| Crystal | Space group | Functional | Result |
|---|---|---|---|
| TaWN2 | P-6m2, no. 187 | rev-vdW-DF2 | unit cell volume (4 atoms) 41.80 Å³ |
| half-Heusler ScPtSb | F-43m, no. 216 | r²SCAN+rVV10 | unit cell volume 253.7 Å³; number of atoms in the cell 12; volume per atom 21.14 Å³ |
| Ag3Cl2F3 | Cm, no. 8 | r²SCAN | unit cell volume 636.8 Å³; number of formula units Z 4; volume per atom 19.90 Å³ |
| MgZn3O4 | R-3m, no. 166 | PBEsol | unit cell volume (hexagonal axes) 231.6 Å³; number of formula units Z 3 |
| silicon dioxide | Ibam, no. 72 | PET-OMAD-S (machine-learned potential) | unit cell volume 479.5 Å³; number of atoms in the cell 36; volume per atom 13.32 Å³ |
| MgHf18N12S15 | Cm, no. 8 | r²SCAN | unit cell volume 1480 Å³; number of formula units Z 2 |
| Mo4RuPt2Ni | Amm2, no. 38 | MACE-MPA-0 (machine-learned potential) | unit cell volume 234.4 Å³; number of atoms in the cell 16; volume per atom 14.65 Å³ |
| Na3Mn2FeO6 | P-1, no. 2 | PBE+U | unit cell volume (12 atoms) 133.9 Å³ |
| BeZn3S4 | P-4m2, no. 115 | PBEsol | unit cell volume 143.0 Å³; number of formula units Z 1; volume per atom 17.88 Å³ |
| MgScInZn | Pmmm | AM05 | unit cell volume 78.38 Å³; number of atoms in the cell 4 |
| Rh3Sn2Sb | P-62m | PBEsol | unit cell volume (Z = 1) 115.4 Å³ |
| LaCo5 | Cccm | CHGNet 0.3.0 (machine-learned potential) | unit cell volume 348.2 Å³; number of formula units Z 4 |